According to r²SCAN, HfNiCu [Cmmm] has an enthalpy of formation of -0.31 eV per atom.